DFT results

HSE06 without dispersion (on r²SCAN+rVV10's structures) predicts that monoclinic NiZnP₂S₆ [P2₁] (scheme: MBD-FI, parts: layers) has a HSE06 exfoliation energy without dispersion correction of -2.6 meV Å⁻².